Calculated properties

Formula  Symmetry  System  Functional  Result
hexagonal Li3P  P63/mmc  +2% biaxial strain in the (0001) plane, other dimensions held  DFT (PBEsol)  lowest optical-branch frequency at the BZ center (negative for an imaginary mode) 127.0 cm-1
CdHgTe2  P-4m2  at 3 GPa  DFT (PBEsol)  lowest optical-branch frequency at the BZ center (negative for an imaginary mode) 14.18 cm-1
Al2Ru3Ti  P4/mmm  -  DFT (PBEsol)  lowest optical-branch frequency at the BZ center (negative for an imaginary mode) 121.1 cm-1; phonon-limited in-plane resistivity ρab at 300 K 10.52 micro-ohm cm; phonon-limited electrical resistivity ρc at 300 K 13.28 micro-ohm cm; λ 0.389; mean free path of electrons at 300 K 8.069 nm
Al2RhTa  P4/mmm  on the lattice of TaRhCo2  PET-OMat-S (machine-learned potential)  lowest optical-branch frequency at the BZ center (negative for an imaginary mode) 175.2 cm-1
layered perovskite MoO4Sr2  -  -  DFT (PBEsol)  lowest optical-branch frequency at the BZ center (negative for an imaginary mode) 102.2 cm-1
NbRuPtCu  P4mm  -  PET-MAD-S 1.6 (machine-learned potential)  lowest optical-branch frequency at the BZ center (negative for an imaginary mode) 109.4 cm-1
CN2NbW2  P-6m2  -  r2SCAN meta-GGA  lowest optical-branch frequency at the BZ center (negative for an imaginary mode) 140.4 cm-1; phonon-limited in-plane resistivity ρab at 300 K 16.43 micro-ohm cm; phonon-limited electrical resistivity ρc at 300 K 19.77 micro-ohm cm; λ 0.417; mean free path of electrons at 300 K 8.442 nm
CdK4P2  R-3m  -  DFT (PBE)  lowest optical-branch frequency at the BZ center (negative for an imaginary mode) 53.33 cm-1
CuNi2Si  Fm-3m  -  DFT (PBEsol)  lowest optical-branch frequency at the BZ center (negative for an imaginary mode) 197.0 cm-1
CsO  Immm  -1.2% biaxial strain in the (001) plane  DFT (PBEsol)  lowest optical-branch frequency at the BZ center (negative for an imaginary mode) 72.54 cm-1
AsLi3O4  I4/mmm  on the lattice of Li3TaO4  SevenNet-0 (machine-learned potential)  lowest optical-branch frequency at the BZ center (negative for an imaginary mode) -346.9 cm-1
2H-LiNbS2  P63/mmc  -  DFT (PBEsol)  lowest optical-branch frequency at the BZ center (negative for an imaginary mode) 61.20 cm-1; average κL at 300 K 15.29 W/(m K); lattice contribution to the thermal conductivity normal to the c axis at 300 K 21.27 W/(m K); average lattice thermal conductivity of the isotopically pure crystal at 300 K 15.50 W/(m K)
Ca2O6TiZr  Pmm2  -  DFT (PBE)  lowest optical-branch frequency at the BZ center (negative for an imaginary mode) 73.58 cm-1; ⟨ε∞⟩ 4.416; n_avg (long-wavelength limit, mean over directions) 2.101
AuBaFS  P4/nmm  -  DFT (PBEsol)  lowest optical-branch frequency at the BZ center (negative for an imaginary mode) -112.7 cm-1
CdMgS2  P-4m2  +3% biaxial strain in the (001) plane  DFT (PBEsol)  lowest optical-branch frequency at the BZ center (negative for an imaginary mode) 88.25 cm-1; average κL at 300 K 11.34 W/(m K); lattice contribution to the thermal conductivity normal to the c axis at 300 K 12.61 W/(m K); c-axis lattice thermal conductivity at 300 K 8.806 W/(m K); average lattice thermal conductivity of the isotopically pure crystal at 300 K 11.70 W/(m K)
L12 YPt3  Pm-3m  +2% biaxial strain in the (001) plane  DFT (PBEsol)  lowest optical-branch frequency at the BZ center (negative for an imaginary mode) 107.5 cm-1; phonon-limited in-plane resistivity ρab at 300 K 16.17 micro-ohm cm; phonon-limited electrical resistivity ρc at 300 K 15.12 micro-ohm cm; λ 0.300; mean free path of electrons at 300 K 9.481 nm